Simulation summary

Compound & Space group & Case & Theory & Remark & Result \\
\hline
Co$_2$PdPt$_5$ & I4/mmm, No. 139 & +1.2% uniaxial strain along [001] & EAM (force field) & - & lowest optical phonon at the zone centre (negative if imaginary) 65.23 cm⁻¹ \\
Cu$_2$GaBS$_4$ & I$\bar{4}$, No. 82 & +3% uniaxial strain along [100] & LC-ωPBE & - & lowest optical phonon at the zone centre (negative if imaginary) 87.50 cm⁻¹ \\
PbSiP$_2$ & I$\bar{4}$2d, No. 122 & on the lattice of CdSiP2 & PET-OMAD-S (machine-learned potential) & - & lowest optical phonon at the zone centre (negative if imaginary) -103.9 cm⁻¹ \\
ZnTe & P6422 & +2.4% biaxial strain in the (11-20) plane, other dimensions held & BEEF-vdW & - & lowest optical phonon at the zone centre (negative if imaginary) -34.32 cm⁻¹ \\
AgCuIn$_2$S$_2$Te$_2$ & C2, No. 5 & - & PET-OMAD-S+D3(BJ) (machine-learned potential) & - & lowest optical phonon at the zone centre (negative if imaginary) 17.97 cm⁻¹ \\
ZnLuNO & Pmma, No. 51 & - & r²SCAN+D4 & - & lowest optical phonon at the zone centre (negative if imaginary) -81.90 cm⁻¹; mean electronic relative permittivity 5.331; long-wavelength refractive index (mean over directions) 2.309 \\
TiCu$_2$Al & Fm$\bar{3}$m, No. 225 & +0.8% biaxial strain in the (001) plane & HSE06 hybrid DFT & - & lowest optical phonon at the zone centre (negative if imaginary) 145.1 cm⁻¹ \\
Ba$_4$RhAu & C2/m, No. 12 & - & DFT (PBEsol) & - & lowest optical phonon at the zone centre (negative if imaginary) 34.15 cm⁻¹ \\
ordered Mg$_{0.25}$Zn$_{0.75}$S$_{0.5}$Se$_{0.5}$ & Fmm2, No. 42 & - & r2SCAN meta-GGA & - & lowest optical phonon at the zone centre (negative if imaginary) 82.43 cm⁻¹; mean lattice thermal conductivity at 300 K 13.14 W/(m K); mean lattice thermal conductivity at 300 K with a single isotope of each element 13.75 W/(m K) \\
zincite (zinc monoxide) & - & - & r2SCAN meta-GGA & - & lowest optical phonon at the zone centre (negative if imaginary) 92.10 cm⁻¹ \\
TiCoSb (titanium cobalt antimonide) & P4/nmm, No. 129 & - & HISS+SOC & - & lowest optical phonon at the zone centre (negative if imaginary) 93.88 cm⁻¹ \\
Cu$_2$AgZn & P4/mmm, No. 123 & on the lattice of Pd2AgZn & HSE03 & - & lowest optical phonon at the zone centre (negative if imaginary) 92.00 cm⁻¹ \\
CuFe$_2$IO$_6$ & R3, No. 146 & - & r2SCAN meta-GGA & - & lowest optical phonon at the zone centre (negative if imaginary) -28.41 cm⁻¹ \\
CaLaCdCu & F$\bar{4}$3m, No. 216 & - & DFT-LDA & - & lowest optical phonon at the zone centre (negative if imaginary) 59.03 cm⁻¹ \\
NaLiSrSiO$_4$ & I$\bar{4}$, No. 82 & -3% biaxial strain in the (001) plane, other dimensions held & r²SCAN+D4 & - & lowest optical phonon at the zone centre (negative if imaginary) 179.5 cm⁻¹; mean electronic relative permittivity 2.844; long-wavelength refractive index (mean over directions) 1.687; birefringence (extraordinary less ordinary index) 0.022 \\
WHfZrO6 & P312 & - & r2SCAN meta-GGA & doubtful: the cells may be in different spin or electronic states, so their differences needn't come from the stated change & lowest optical phonon at the zone centre (negative if imaginary) 53.14 cm⁻¹ \\